Cs2MgBe2S4 (space group C2/m) by r²SCAN -> cell volume V (Z = 2) 405.9 Å³
Sc6AsN5 (space group P31m) by PBEsol0 -> cell volume V (Z = 1) 185.7 Å³
La3SbSe3 (space group Cc) by r2SCAN+rVV10 -> volume of the unit cell (Z = 4) 787.1 Å³
FeB-type titanium monosilicide (space group Pnma) by TM -> unit cell volume 116.7 Å³, number of formula units Z 4
MgCd3Se2Te2 (space group Cmm2) by GGA-PBEsol -> cell volume V 487.9 Å³, number of formula units Z 2
niobium nickel arsenide (Nb2NiAs) (space group P2_1/m) by HISS -> volume of the unit cell 119.9 Å³, number of atoms in the cell 8
potassium lanthanum telluride (KLaTe2) (space group R-3m) by LDA -> unit-cell volume (hexagonal axes) 434.9 Å³, number of formula units Z 3
ZrSi2O6 (space group C222) by MACE-MPA-0 (machine-learned potential) -> unit cell volume (Z = 2) 314.9 Å³
YScTi2V2Ir4 (space group C222) by r²SCAN -> conventional cell volume 363.0 Å³, number of formula units Z 2
LaGa2 intermetallic (space group P6/mmm) by TPSS -> unit-cell volume 70.54 Å³, number of formula units Z 1
PbRu2S6 (space group P-31m) by SevenNet-l3i5 (machine-learned potential) -> cell volume V 173.4 Å³, number of atoms in the cell 9, volume per atom 19.27 Å³
LaNbO4 (lanthanum niobate) (space group P-4m2) by WC -> unit cell volume (Z = 1) 74.46 Å³
SrSeO4 (space group P21/c) by HSE -> volume of the unit cell 355.0 Å³, number of atoms in the cell 24
Ti8CoRhAl6 intermetallic (space group P1) by GGA-PBEsol -> volume of the conventional unit cell (Z = 1) 245.5 Å³
Y2TeS (space group R-3m) by PET-MAD-S 1.6 (machine-learned potential) -> volume of the conventional unit cell (hexagonal axes) 300.4 Å³, number of atoms in the cell 12, volume per atom 25.03 Å³
spinel CuRh2S4 (space group Fd-3m) by r2SCAN+rVV10 -> volume of the conventional unit cell (56 atoms) 931.8 Å³